ZnSiO3 (zinc metasilicate) in R3c, rhombohedral; HSE; calculated band gap Eg: 5.79 eV
Rb2Na2ZrS3Se in P1, triclinic, on the lattice of Cs2Na2ZrS3Se; HSE; calculated band gap Eg: 3.66 eV